DFT results

A 2D sheet of monoclinic InSe (1-layer-thick film) was studied in PBE+D3, where its cleavage energy equals 0.42 J/m2. Y$_2$C$_2$O$_{10}$S in Fdd2, no. 43 (wavelength: 1064) was studied in crystal optics for second-harmonic generation (r2SCAN's bands, shifted to HSE06's gap), where its walk-off of the best phase-matched direction at 1064 nm equals 1.3 degrees, its birefringence at 1064 nm equals 0.051 and its shortest phase-matched harmonic equals 284 nm. MoVS2Se2 in P3m1 was studied in LDA, where its density of states within about 0.4 eV of the Fermi level equals 0.334 states/eV per atom, its spin polarisation near the Fermi level equals -15.30 % and its largest spin moment on one atom equals 0.831 μB. ScHfN$_2$ in P4/mmm, no. 123 (SL with (m, n) = (1, 1)) was studied in r2SCAN, where its resistivity at 300 K equals 10.3 μΩ cm. Within Stillinger-Weber (force field), zinc-blende ZnSe in F-43m (-1.5% biaxial strain in the (001) plane) is found to have an energy relative to the unstrained cell of 2.920 meV/atom and a mean in-plane stress, positive in tension of -1.385 GPa. AlLiS$_2$ in C2, no. 5 was studied in HSE06, where its computed band gap equals 3.54 eV. AuI$_2$Br in P$\bar{1}$, no. 2 was studied in r2SCAN+rVV10, where its lattice energy equals 164.7 kJ/mol. CsVWO6 in Imma was studied in r2SCAN, where its bulk modulus equals 140 GPa.